We ran r²SCAN+rVV10 on TaNbCo$_{6}$ [No. 225] and found that its cell volume V is 370.4 Å³ and its number of formula units Z is 4.

We ran MS0 on TlAgS [No. 187] and found that its cell volume V (3 atoms) is 73.14 Å³.